Computed values

At the PBE level, GaS (I4/mcm) shows a unit cell volume of 349.5 Å³, a number of formula units Z of 8 and a volume per atom of 21.84 Å³.

According to PBEsol, Ca5 Mg1 Se6 (#189) has a cell volume V (12 atoms) of 359.3 Å³ and a volume per atom of 29.94 Å³.

According to r2SCAN, V2MoRe (Fm-3m) has a cell volume V (16 atoms) of 224.2 Å³.

According to LDA, ZnO (P63/mmc) has a volume of the unit cell (Z = 2) of 51.37 Å³ and a volume per atom of 12.84 Å³.

According to OFR2, Al2 Co2 La1 Pt1 (#66) has a unit cell volume (Z = 4) of 383.4 Å³ and a volume per atom of 15.97 Å³.

According to PET-OMat-S (machine-learned potential), Ge1 Si1 V1 (#43) has a volume of the conventional unit cell (24 atoms) of 331.4 Å³.

According to SG4, Ga3 Nb1 Sc4 (#139) has a volume of the conventional unit cell (Z = 2) of 297.6 Å³ and a volume per atom of 18.60 Å³.

At the MACE-MPA-0 (machine-learned potential) level, C4 Ge3 Si7 (#44) shows a unit cell volume of 398.9 Å³ and a number of formula units Z of 2.